According to r2SCAN with HSE06 band edges, interstitial Ti in Ti3O3N2 [Cmcm] (remark: further charges may be stable) has an ε(4+/3+) − Ev of 1.84 eV, an Ec − ε(4+/3+) of 0.89 eV and an ε(3+/2+) − Ev of 2.07 eV.
According to HSE06 + spin-orbit coupling, mobile holes (h⁺) in IrLaO3 [No. 62] has a thermopower S with 1e+18 carriers/cm³ at 900 K of 752 μV/K, a thermopower S with 1e+19 carriers/cm³ at 900 K of 554 μV/K, a thermopower S with 1e+20 carriers/cm³ at 900 K of 357 μV/K and a thermopower S with 1e+21 carriers/cm³ at 900 K of 172 μV/K.